{"formula": "ordered Mg0.8Cd0.2S", "sg": "#156", "xc": "r2SCAN meta-GGA", "maximum squared thickness-shear coupling factor [%]": 8.5, "maximum clamped-film piezoelectric constant e_31,f [C m⁻²]": 0.53, "maximum piezoelectric energy-harvesting figure of merit (FOM) [GPa]": 4.2}
{"formula": "Ca4Bi6O13", "sg": "#38", "xc": "r2SCAN meta-GGA", "maximum squared thickness-shear coupling factor [%]": 4.6, "maximum clamped-film piezoelectric constant e_31,f [C m⁻²]": 0.80, "maximum piezoelectric energy-harvesting figure of merit (FOM) [GPa]": 5.1}
{"formula": "ZnGa4As4S", "sg": "#160", "xc": "r2SCAN meta-GGA", "maximum squared thickness-shear coupling factor [%]": 0.6, "maximum clamped-film piezoelectric constant e_31,f [C m⁻²]": 0.20, "maximum piezoelectric energy-harvesting figure of merit (FOM) [GPa]": 0.4}
{"formula": "ZnSe", "sg": "#186", "xc": "r2SCAN meta-GGA", "maximum squared thickness-shear coupling factor [%]": 0.0, "maximum clamped-film piezoelectric constant e_31,f [C m⁻²]": 0.02, "maximum piezoelectric energy-harvesting figure of merit (FOM) [GPa]": 0.01}
{"formula": "SrLaZnRuO6", "sg": "#7", "xc": "r²SCAN and HSE06", "maximum squared thickness-shear coupling factor [%]": 0.3, "maximum clamped-film piezoelectric constant e_31,f [C m⁻²]": 0.26, "maximum piezoelectric energy-harvesting figure of merit (FOM) [GPa]": 0.32}
{"formula": "CdZn3O4", "sg": "Pmn21", "xc": "r2SCAN meta-GGA", "maximum squared thickness-shear coupling factor [%]": 17.8, "maximum clamped-film piezoelectric constant e_31,f [C m⁻²]": 1.43, "maximum piezoelectric energy-harvesting figure of merit (FOM) [GPa]": 19.9}
{"formula": "Cu2HgSiSeS3", "sg": "#8", "xc": "r2SCAN meta-GGA", "maximum squared thickness-shear coupling factor [%]": 6.7, "maximum clamped-film piezoelectric constant e_31,f [C m⁻²]": 0.65, "maximum piezoelectric energy-harvesting figure of merit (FOM) [GPa]": 3.4}
{"formula": "MgGeN2", "sg": "#122", "xc": "r2SCAN meta-GGA", "maximum squared thickness-shear coupling factor [%]": 4.5, "maximum clamped-film piezoelectric constant e_31,f [C m⁻²]": 0.90, "maximum piezoelectric energy-harvesting figure of merit (FOM) [GPa]": 9.5}
{"formula": "TiV3O8", "sg": "#1", "xc": "r²SCAN+U and HSE06", "maximum squared thickness-shear coupling factor [%]": 1.2, "maximum clamped-film piezoelectric constant e_31,f [C m⁻²]": 0.57, "maximum piezoelectric energy-harvesting figure of merit (FOM) [GPa]": 1.7}
{"formula": "BiTeCl", "sg": "#186", "xc": "r²SCAN+rVV10 and r²SCAN", "maximum squared thickness-shear coupling factor [%]": 0.7, "maximum clamped-film piezoelectric constant e_31,f [C m⁻²]": 0.15, "maximum piezoelectric energy-harvesting figure of merit (FOM) [GPa]": 0.34}
{"formula": "CsGdSiS4", "sg": "#19", "xc": "r²SCAN+rVV10 and HSE06", "maximum squared thickness-shear coupling factor [%]": 0.0, "maximum clamped-film piezoelectric constant e_31,f [C m⁻²]": 0.04, "maximum piezoelectric energy-harvesting figure of merit (FOM) [GPa]": 0.02}